According to LDA, Al2 Cu1 Pd6 in Fmmm has an electronic DOS in a window of about ±0.2 eV centered on the Fermi energy of 0.344 states/eV per atom.